At the DFT (r2SCAN) level, CaMg14Ti (P-6m2) shows an energy above the hull (EAH) of 82 meV atom⁻¹, a cohesive energy (E_coh) of 1.86 eV/atom, a DOS(EF) of 0.52 per eV per atom, a γ_bare of 19.7 mJ/(mol K²) and a mass density of 1.91 g/cm^3.

At the DFT (r2SCAN) level, AgSi23 (Pm-3n) shows an energy above the hull (EAH) of 136 meV atom⁻¹, a cohesive energy (E_coh) of 4.46 eV/atom, a DOS(EF) of 0.11 per eV per atom, a γ_bare of 6.0 mJ/(mol K²) and a mass density of 2.37 g/cm^3.